orthorhombic perovskite BaTiO3; rigid-ion Morse (force field) (remark: doubtful); unit cell volume: 128.2 Å³; number of atoms in the cell: 10; volume per atom: 12.82 Å³
GdRuO4 in P21/c; SevenNet-l3i5 (machine-learned potential) (remark: not the ground state); unit cell volume (24 atoms): 302.6 Å³
PbNbO3 in #221; MACE-MPA-0 (machine-learned potential); unit cell volume: 69.76 Å³; number of formula units Z: 1
Pb4P5N3 in #146; PET-OMat-S (machine-learned potential); unit cell volume (hexagonal axes, Z = 3): 805.1 Å³
LaNiAs in P-6m2; r2SCAN; unit cell volume (3 atoms): 61.71 Å³
Mg2Si in Fm-3m; LAK; unit cell volume: 251.8 Å³; number of formula units Z: 4
CrRu5 in Cmmm; PBEsol; unit cell volume: 157.0 Å³; number of atoms in the cell: 12
LaPtAlSi2 in #107; PBEsol; unit cell volume: 186.8 Å³; number of atoms in the cell: 10
CrNb2Se4 in #164; r²SCAN+rVV10; unit cell volume: 137.4 Å³; number of formula units Z: 1; volume per atom: 19.63 Å³
Hf3PbC in #63; MACE-MPA-0 (machine-learned potential); unit cell volume (20 atoms): 372.2 Å³; volume per atom: 18.61 Å³
C15 YAl2; r²SCAN0; unit cell volume (Z = 8): 482.9 Å³
Hg3CdSe2Te2 in #160; Stillinger-Weber (force field); unit cell volume (hexagonal axes): 738.1 Å³; number of atoms in the cell: 24; volume per atom: 30.75 Å³
Ba5Nb4O15 in P-3m1; PBEsol; unit cell volume: 337.7 Å³; number of atoms in the cell: 24
ZrCoNi4 in F-43m; r2SCAN; unit cell volume: 297.1 Å³; number of formula units Z: 4
Pt8Zr in I4/mmm; GFN1-xTB (tight binding); unit cell volume (Z = 2): 324.0 Å³
CaZn2Ge2 in Fmmm; PET-MAD-S 1.6 (machine-learned potential); unit cell volume (20 atoms): 385.7 Å³; volume per atom: 19.29 Å³
AlGaTe2 in #8; PET-OMAD-S+D3(BJ) (machine-learned potential); unit cell volume: 680.7 Å³; number of formula units Z: 6; volume per atom: 28.36 Å³
K3Ta2AsS11 in #9; PBE; unit cell volume (Z = 4): 1825 Å³
Cs2PbSe2O8 in #166; r2SCAN; unit cell volume (hexagonal axes, 39 atoms): 701.4 Å³; volume per atom: 17.98 Å³
Fe7Pd in #229; PBE; unit cell volume: 197.3 Å³; number of atoms in the cell: 16; volume per atom: 12.33 Å³
zinc-blende AlP; MACE-MPA-0+D3(BJ) (machine-learned potential); unit cell volume: 161.0 Å³; number of atoms in the cell: 8; volume per atom: 20.13 Å³
Ba4Bi2S in #12; WC; unit cell volume (Z = 2): 553.7 Å³
Pt12CoNi2 in #87; r2SCAN; unit cell volume (Z = 2): 438.6 Å³; volume per atom: 14.62 Å³
Mg3Mo in #63; r2SCAN; unit cell volume (16 atoms): 310.1 Å³
Cs16Pb4Hf3O12 in #218; HSE06; unit cell volume: 2161 Å³; number of formula units Z: 2
ZrNiGe half-Heusler; PBEsol; unit cell volume: 197.2 Å³; number of atoms in the cell: 12
NaLaGe2O6 in #121; MACE-MPA-0 (machine-learned potential); unit cell volume: 221.1 Å³; number of atoms in the cell: 20
EuF2 in Fm-3m; PBE+D3; unit cell volume: 198.7 Å³; number of atoms in the cell: 12
KTlCl2 in P4/mmm; r²SCAN+rVV10; unit cell volume (4 atoms): 106.7 Å³; volume per atom: 26.68 Å³
Ir6Zn3AlGa2 in Immm; PBEsol; unit cell volume (24 atoms): 322.7 Å³
CaMg2S3 in #164; PET-MAD-S 1.6 (machine-learned potential); unit cell volume (Z = 1): 116.2 Å³; volume per atom: 19.37 Å³
InAl2GaN2Sb2 in Pm; PET-OMAD-S (machine-learned potential); unit cell volume: 155.5 Å³; number of formula units Z: 1; volume per atom: 19.44 Å³